DFT results

tetragonal NbFeRh14 (space group P4/mmm, no. 123) by r²SCAN => mean Bader charge (Nb) 1.48 e, mean Bader charge (Fe) 0.79 e, mean Bader charge (Rh) -0.16 e